DFT results

HSE06 predicts that K2FeGeTe4 (I-42m) (remark: doubtful: the cell isn't fully relaxed) has a unit-cell volume (16 atoms) of 534.5 Å³ and a volume per atom of 33.41 Å³.
r2SCAN+rVV10 predicts that Mg$_5$Se$_3$ (P-3m1, trigonal) has a cell volume V (Z = 1) of 194.8 Å³.
r2SCAN+rVV10 gives Tl$_4$TmBi$_3$S$_8$ (R-3m, rhombohedral) a cell volume (hexagonal axes, Z = 3) of 1263 Å³.
LDA predicts that Sr$_2$NiCuSb$_2$ (P-6m2, hexagonal) has a volume of the conventional unit cell (6 atoms) of 142.6 Å³.
SevenNet-l3i5 (machine-learned potential) predicts that LiAgF$_4$ (P2$_1$/c, monoclinic) has a unit cell volume of 342.3 Å³ and a number of atoms in the cell of 24.
GGA-PBEsol gives W$_2$Nb$_2$Si$_3$Ge (Pm, monoclinic) a unit-cell volume of 123.1 Å³ and a number of formula units Z of 1.
r²SCAN predicts that Pb$_3$SeTe$_2$ (Immm, orthorhombic) has a unit cell volume of 396.7 Å³ and a number of atoms in the cell of 12.
revPBE predicts that SrTiO$_3$ (P4mm, tetragonal) has a unit cell volume (5 atoms) of 63.08 Å³.
optB88-vdW predicts that PtSeTe (P3m1) has a cell volume V of 72.23 Å³ and a number of atoms in the cell of 3.
rVV10 predicts that GeSc$_2$Te$_4$ (R3m, rhombohedral) has a volume of the conventional unit cell (hexagonal axes, 21 atoms) of 635.2 Å³ and a volume per atom of 30.25 Å³.
r²SCAN predicts that Mg$_6$Ni$_2$Ag (C2/m, monoclinic) has a unit cell volume of 308.4 Å³ and a number of formula units Z of 2.
r²SCAN gives CrNiAs (Pnma, orthorhombic) a cell volume (Z = 4) of 160.8 Å³.
r2SCAN+rVV10 gives Ba$_2$Zn$_5$Ge$_3$ (Ibam, orthorhombic) a unit cell volume of 846.8 Å³, a number of formula units Z of 4 and a volume per atom of 21.17 Å³.
HSEsol gives corundum-type Co$_4$Nb$_2$O$_9$ a cell volume V (30 atoms) of 316.2 Å³ and a volume per atom of 10.54 Å³.
SevenNet-l3i5 (machine-learned potential) predicts that FeSi-type OsSi (P2$_1$3, cubic) has a volume of the conventional unit cell of 110.3 Å³ and a number of formula units Z of 4.
r²SCAN gives Ba3Al6Si2O16 (C2) a cell volume of 810.5 Å³ and a number of formula units Z of 2.
r2SCAN+D3(BJ) predicts that C$_5$H$_5$NTe$_3$ (P-1, triclinic) has a unit-cell volume (Z = 2) of 416.6 Å³.
GGA-PBE predicts that LaIrGe (P2$_1$3, cubic) has a unit cell volume (Z = 4) of 279.7 Å³.
PET-OMAD-S (machine-learned potential) predicts that Ru has a cell volume of 26.62 Å³ and a number of atoms in the cell of 2.
LDA predicts that KMnSe2 (I-4m2) has a unit-cell volume (8 atoms) of 190.3 Å³.
PET-OMat-S (machine-learned potential) predicts that V2ZrTi2N5 (Cm) has a unit cell volume of 198.5 Å³ and a number of atoms in the cell of 20.
r²SCAN predicts that La$_2$Y$_3$Ge$_3$ (P6$_3$/mcm, hexagonal) has a cell volume (16 atoms) of 440.8 Å³.
r²SCAN gives Ca$_2$Y (P-3m1, trigonal) a unit cell volume of 118.0 Å³ and a number of formula units Z of 1.
HSE06 gives Cd$_2$Zn$_4$S$_3$Se$_3$ (P3m1, trigonal) a unit cell volume of 278.9 Å³, a number of formula units Z of 1 and a volume per atom of 23.24 Å³.
SCAN+rVV10 gives TaZnNi (P63/mmc) a unit cell volume (6 atoms) of 81.57 Å³.
r²SCAN predicts that Mg$_2$MoO$_4$(SeO$_3$) (P2$_1$, monoclinic) has a unit cell volume (22 atoms) of 304.3 Å³ and a volume per atom of 13.83 Å³.
revPBE gives HfZrN$_2$ (P-6m2, hexagonal) a cell volume of 194.4 Å³, a number of formula units Z of 4 and a volume per atom of 12.15 Å³.
HSE06 gives Na$_2$LiZr$_3$Rh$_3$Sn$_3$ (Imm2, orthorhombic) a conventional cell volume of 418.0 Å³ and a number of atoms in the cell of 24.
LDA gives Cd$_4$SeS$_3$ (P-43m, cubic) a conventional cell volume of 201.3 Å³, a number of atoms in the cell of 8 and a volume per atom of 25.16 Å³.
N12 gives MgLaPt$_2$P$_2$ (P-3m1, trigonal) a conventional cell volume of 106.5 Å³ and a number of formula units Z of 1.
r²SCAN predicts that Cr$_3$Co$_7$Ga$_6$ (P4/mmm, tetragonal) has a unit cell volume of 188.6 Å³ and a number of atoms in the cell of 16.
r2SCAN+D4 predicts that Au$_2$TeS (Pmn2$_1$, orthorhombic) has a cell volume V of 208.3 Å³, a number of formula units Z of 2 and a volume per atom of 26.04 Å³.